Crystal & Theory & Remark & Result \\
\hline
PdSn with 2 of 12 Pd atoms replaced by Fe & r2SCAN meta-GGA & it fails the test of stability & volume change on forming from the elements -8.40 %; heat of formation -0.432 eV/atom; energy above competing phases 0.056 eV/atom \\
crystalline PdZn & r2SCAN meta-GGA & - & volume change on forming from the elements -5.14 %; heat of formation -116.2 kJ/mol; energy above competing phases -46 kJ/mol; Young's modulus 163 GPa; bulk modulus 160 GPa; shear modulus 61 GPa \\